We ran r2SCAN+D3(BJ) on brucite-type CdH₂O₂ and found that its unit cell volume is 48.69 Å³ and its number of atoms in the cell is 5.
We ran EAM (force field) on Al₂MoTa₂W₃ (Pm) and found that its unit cell volume is 137.5 Å³, its number of formula units Z is 1 and its volume per atom is 17.19 Å³.
When Br₂CuFV (P2/m) is calculated with DFT (PBEsol), the unit cell volume (Z = 1) is 96.98 Å³.
When wurtzite gallium antimonide is calculated with DFT (r2SCAN), the unit cell volume (4 atoms) is 115.2 Å³ and the volume per atom is 28.81 Å³.